First-principles data

Compound  Symmetry  Theory  Remark  K/G  Longitudinal sound velocity vL [km s⁻¹]  Transverse wave speed cT [km s⁻¹]  Mean sound velocity vm [km s⁻¹]  Debye temp. [K]  Minimum lattice thermal conductivity κ_min [W m⁻¹ K⁻¹]
Al3La2  No. 64  r2SCAN meta-GGA  metallic, and in good metals electrons carry most of the heat  1.86  4.64  2.60  2.89  292  0.63
pyrochlore O7Ru2Sm2  -  r2SCAN meta-GGA  -  2.27  6.60  3.48  3.89  501  1.4